First-principles data

Q: What does r2SCAN with HSE06 band edges give for Nd on Zn's site in Zn2SiO4 [I-42d] (in the growth that favours it most)?
A: The formation energy (EF = Eg/2) is 0.63 eV.

Task: estimate the r2SCAN+rVV10 with HSE06 band edges result for an As_Se center in β-germanium diselenide (4e site, x = 0.43, y = 0.17, z = 0.4, in the growth limit that most favours the defect).
Answer: formation energy (EF = Eg/2) 1.06 eV

Q: What does r2SCAN with HSE06 band edges give for an O_N center in Ba3Ir(CN)3 [#176] (growth conditions most conducive to defect formation) (remark: further charges may be stable)?
A: The formation energy (EF = Eg/2) is 1.86 eV.

Q: What does r2SCAN with HSE06 band edges give for an O_Se center in RuSe2 (ruthenium diselenide) [#205] (growth conditions most conducive to defect formation) (remark: further charges may be stable)?
A: The formation energy (EF = Eg/2) is 1.88 eV.

Q: What does r2SCAN with HSE06 band edges give for a Hf_i center in cotunnite hafnium oxide (growth conditions most conducive to defect formation) (remark: further charges may be stable)?
A: The formation energy (EF = Eg/2) is 5.74 eV.

Task: estimate the r2SCAN with HSE06 band edges result for Te on F's site in Sr2TeF2 [I4/mmm] (in the growth that favours it most).
Answer: formation energy (EF = Eg/2) 3.45 eV

Q: What does r2SCAN with HSE06 band edges give for a H_i center in Sr2GeO4 (strontium orthogermanate) [#14] (growth conditions most conducive to defect formation)?
A: The formation energy (EF = Eg/2) is 0.53 eV.

Q: What does r2SCAN with HSE06 band edges give for Cl on O's site in BaZr4(PO4)6 [R-3] (site 18f at 0.07 0.22 0.7, in the growth that favours it most)?
A: The formation energy (EF = Eg/2) is 1.04 eV.

Q: What does r2SCAN with HSE06 band edges give for a V_Zn center in Cu2ZnSnS4 (CZTS) [#121] (growth conditions most conducive to defect formation) (remark: further charges may be stable)?
A: The formation energy (EF = Eg/2) is 1.35 eV.

Task: estimate the r2SCAN with HSE06 band edges result for a V_Zr center in scheelite-type zirconium germanate (growth conditions most conducive to defect formation) (remark: further charges may be stable).
Answer: formation energy (EF = Eg/2) 3.99 eV

Task: estimate the r2SCAN+rVV10 with HSE06 band edges result for a S_O center in Te3SeO8 [#2] (2i site at (0.32, 0.36, 0.07), under the growth conditions most favorable for the defect) (remark: further charges may be stable).
Answer: formation energy (EF = Eg/2) 3.56 eV

Q: What does r2SCAN+rVV10 with HSE06 band edges give for a Te_Bi center in tetradymite-type Bi2Te2Se [#166] (growth conditions most conducive to defect formation) (remark: further charges may be stable)?
A: The formation energy (EF = Eg/2) is 0.45 eV.

Task: estimate the r2SCAN with HSE06 band edges result for a K_Si center in β-silicon carbide (growth conditions most conducive to defect formation).
Answer: formation energy (EF = Eg/2) 9.12 eV

Q: What does r2SCAN with HSE06 band edges give for a Mo_V center in Cu3VTe3S [#160] (growth conditions most conducive to defect formation) (remark: further charges may be stable)?
A: The formation energy (EF = Eg/2) is 0.71 eV.

Task: estimate the r2SCAN with HSE06 band edges result for a V_O center in Pr5Si2O8(SeO3)3F [#2] (2i site at (0.35, 0.69, 0.32), under the growth conditions most favorable for the defect) (remark: further charges may be stable).
Answer: formation energy (EF = Eg/2) 2.78 eV

Task: estimate the r2SCAN with HSE06 band edges result for a Pr_Sr center in Sr2Zr3O8 [#12] (growth conditions most conducive to defect formation) (remark: further charges may be stable).
Answer: formation energy (EF = Eg/2) -1.94 eV

Q: What does r2SCAN with HSE06 band edges give for a Br_Te center in RuAsTe [#14] (growth conditions most conducive to defect formation) (remark: further charges may be stable)?
A: The formation energy (EF = Eg/2) is 1.01 eV.

Q: What does r2SCAN with HSE06 band edges give for an O_N center in Zn4P6N12S [#217] (at the chemical potentials of the host's decomposition phases)?
A: The formation energy (EF = Eg/2) is 0.99 eV.

Task: estimate the r2SCAN with HSE06 band edges result for a S_Se center in Zn2SeS [#156] (growth conditions most conducive to defect formation).
Answer: formation energy (EF = Eg/2) -0.05 eV

Q: What does r2SCAN+rVV10 with HSE06 band edges give for a Sn_In center in InAlAs2 [#160] (growth conditions most conducive to defect formation)?
A: The formation energy (EF = Eg/2) is 0.10 eV.

Q: What does r2SCAN+rVV10 with HSE06 band edges give for a V_S center in HgCdS2 [#33] (Wyck. 4a, frac. coords. 0.08 0.62 0.63, most defect-favoring growth limit) (remark: further charges may be stable)?
A: The formation energy (EF = Eg/2) is 1.21 eV.

Q: What does r2SCAN with HSE06 band edges give for O on S's site in tetragonal SiS2 [I-42d] (in the growth that favours it most)?
A: The formation energy (EF = Eg/2) is 0.51 eV.

Task: estimate the r2SCAN with HSE06 band edges result for Cl on O's site in MgPt3O6 [Cmmm] (site 4j at 0 0.15 0.5, in equilibrium with the phases into which the crystal would decompose) (remark: further charges may be stable).
Answer: formation energy (EF = Eg/2) 3.18 eV

Q: What does r2SCAN with HSE06 band edges give for a Zn_Ca center in clinopyroxene CaZnGe2O6 (growth conditions most conducive to defect formation)?
A: The formation energy (EF = Eg/2) is 0.66 eV.